Simulation summary

- Ba2MgInZn2Ga4 (space group C222, no. 21), (001) biaxial strain, ε = -0.5%: PBEsol lowest optical phonon at the zone centre (negative if imaginary) 52.03 cm⁻¹
- Co2MnSi (space group P4/mmm): r2SCAN absorption of a small sphere in water (400 to 700 nm) 8.5 μm²/μm³, absorption of a small sphere in water (700 to 1350 nm) 6.3 μm²/μm³
- AgBi5S8 (space group F-43m, no. 216): HSE06 calculated band gap 2.1 eV
- AlIn3Ga4As6Sb2 (space group Pm, no. 6): HSE06 calculated band gap 0.3 eV
- Cd2AlNO2 (space group Cmc21, no. 36): r2SCAN volume 14 Å³ per atom
- PbGeSn4S4TeSe (space group Cm, no. 8): PBEsol volume 26 Å³ per atom
- LaNiRhAsP (space group P4/nmm): r2SCAN resistivity times mean free path along worst axis 55.9 ×10⁻¹⁶ Ω m²
- Ca3Ni2In5 (space group P4/mbm, no. 127): r2SCAN states at the Fermi level per eV per atom of its element (Ca 3d) 0.30, states at the Fermi level per eV per atom of its element (Ni 3d) 0.59, states at the Fermi level per eV per atom of its element (In 5s) 0.042, states at the Fermi level per eV per atom of its element (In 5p) 0.41